First-principles data

DFT-PBEsol gives the orthorhombic Mg2ZnSSe2 (100) surface in Cmc2_1, No. 36 (d_slab = 12.3 Å) a surface formation energy of 0.5 J/m2.